Simulation summary

## rhombohedral Fe2LuO4 (space group R-3m, #166)
rVV10 results
E_f: -2.2 eV atom⁻¹

## CuO (space group P42/mmc)
r2SCAN results
E_f: -0.8 eV atom⁻¹
experiment: CuO (monoclinic, C2/c): formation enthalpy -157.3 kJ/mol, or -0.8152 eV/atom